Computed values

With r2SCAN, we obtain for monoclinic BaSrHfZrO6 [P21, No. 4] (T/K = 300) a median free path ℓ of the phonons that carry heat of 1.9 nm, a median phonon group velocity (heat-carrying modes) of 2.2 km/s and a median relaxation time τ of the heat carriers of 1.2 ps.
With r2SCAN, we obtain for orthorhombic La2HfO5 [Pnma, No. 62] (T/K = 600) a median free path ℓ of the phonons that carry heat of 25 nm, a median phonon group velocity (heat-carrying modes) of 2.5 km/s and a median relaxation time τ of the heat carriers of 10 ps.